With DFT-PBEsol, we obtain for CsKRb2Te2 in P-3m1 a volume of the conventional unit cell of 249.2 Å³ and a number of formula units Z of 1.
Calculations on tetragonal ordered Sr$_{0.5}$Ca$_{0.5}$GaHF$_4$ in I4/mmm with PET-OMat-S (machine-learned potential) yield a volume of the conventional unit cell of 388.2 Å³ and a number of atoms in the cell of 28.
With r2SCAN+SOC, we obtain for tetragonal CuRuWTi in P4mm a volume of the conventional unit cell of 57.27 Å³ and a number of formula units Z of 1.
With DFT (LDA), we obtain for tetragonal V$_2$O$_5$ in I4/mmm a volume of the conventional unit cell (14 atoms) of 209.2 Å³ and a volume per atom of 14.94 Å³.
With DFT-r2SCAN, we obtain for tetragonal Sn$_2$Al$_4$NiCa$_2$ in I4/mmm a volume of the conventional unit cell of 379.8 Å³ and a number of atoms in the cell of 18.
Calculations on orthorhombic AuRbCs$_2$Ge$_4$ in Pmmn with r2SCAN+rVV10 yield a volume of the conventional unit cell of 555.2 Å³, a number of atoms in the cell of 16 and a volume per atom of 34.70 Å³.
Calculations on tetragonal Al$_4$Ir$_6$VTa in I4/mmm with HISS yield a volume of the conventional unit cell of 327.4 Å³, a number of atoms in the cell of 24 and a volume per atom of 13.64 Å³.
Calculations on Cs2Cd2Te3 in I4/m with r2SCAN+rVV10 yield a volume of the conventional unit cell (Z = 8) of 2579 Å³.
With DFT-PBE, we obtain for B2 AlCo a volume of the conventional unit cell of 23.33 Å³, a number of formula units Z of 1 and a volume per atom of 11.67 Å³.
With DFT-r2SCAN, we obtain for CaY2Pt3 in P4/mmm a volume of the conventional unit cell (Z = 1) of 127.3 Å³.
With DFT-HSE06, we obtain for tetragonal Bi$_4$AgNi in P4/mmm a volume of the conventional unit cell (Z = 1) of 159.0 Å³.
With DFT-PBEsol, we obtain for orthorhombic OsLaSi$_3$ in Fmm2 a volume of the conventional unit cell of 358.9 Å³ and a number of atoms in the cell of 20.